DFT results

## Ti3Cu4Ga2 (space group P-62m)
r²SCAN results
enthalpy of formation: -0.27 eV per atom

## FeSnF₆·6H₂O (space group R-3, #148)
r2SCAN+U+rVV10 results
enthalpy of formation: -1.59 eV per atom

## TiReO₄ (space group I4₁md, #109)
r²SCAN results
enthalpy of formation: -2.37 eV per atom

## RbRhTe2 (space group R-3m)
DFT-LDA results
remark: doubtful: it includes the strain energy of another functional's geometry
enthalpy of formation: -0.61 eV per atom

## CoNi₂Ag (space group R-3m, #166)
HSE results
remark: doubtful: the cells may be in different spin or electronic states, so their differences needn't come from the stated change
enthalpy of formation: 0.08 eV per atom

## Nb₂Cd₃Ir₃ (space group R-3m, #166), (1,1) superlattice
GGA-PBEsol results
enthalpy of formation: 0.07 eV per atom

## Y₆Cu₅ (space group Immm, #71)
r²SCAN results
enthalpy of formation: -0.15 eV per atom

## Ti₃Zn₂Ga (space group P4/mmm, #123)
r²SCAN results
enthalpy of formation: -0.35 eV per atom

## Sr₃NiO₄ (space group C2/m, #12), without spin polarization
r2SCAN+U results
enthalpy of formation: -2.55 eV per atom

## Mn₃Al₂B₂ (space group Cmmm, #65)
r²SCAN results
enthalpy of formation: -0.35 eV per atom

## antiperovskite Mn₃ZnN (space group Pm-3m, #221)
MS2 results
enthalpy of formation: -0.25 eV per atom

## NaBaNpBr6 (space group P-31c)
r2SCAN+rVV10 results
enthalpy of formation: -2.04 eV per atom

## Ti₂PdAuGa₄ (space group Amm2, #38)
WC results
remark: doubtful: it includes the strain energy of another functional's geometry
enthalpy of formation: -0.41 eV per atom

## Yb₂MgF₆ (space group Cmce, #64)
r²SCAN results
enthalpy of formation: -3.90 eV per atom

## Pb2(VO)3(SeO3)5 (space group Pnma)
r2SCAN, corrected for spin-orbit coupling results
enthalpy of formation: -1.47 eV per atom

## SrPd₂SiP (space group I4mm, #107)
r²SCAN results
enthalpy of formation: -0.87 eV per atom

## PdPt₁₄Ga (space group Amm2, #38)
r²SCAN results
enthalpy of formation: -0.09 eV per atom

## CsCl-type YAu
PET-OMATPES (a learned potential that was trained on r2SCAN), at its own relaxed structure and not DFT's results
enthalpy of formation: -0.95 eV per atom

## MgBeSe₂ (space group P-42₁m, #113)
r2SCAN+rVV10 results
enthalpy of formation: -1.17 eV per atom

## InGaN₂ (space group P-4m2, #115)
r²SCAN results
enthalpy of formation: -0.32 eV per atom

## Sr₂Ag₃Sn (space group Pmc2₁, #26)
r²SCAN results
enthalpy of formation: -0.40 eV per atom

## Th3P4-type La₃S₄
HSEsol results
enthalpy of formation: -2.43 eV per atom
observed: formation enthalpy -2.48 eV/atom (298 K)

## PtCo2Ru2Al5 (space group C2/m)
BEEF-vdW results
enthalpy of formation: -0.45 eV per atom

## Nb₂Rh (space group I4/mcm, #140)
PET-MAD-S 1.6 (machine-learned potential) results
enthalpy of formation: -0.27 eV per atom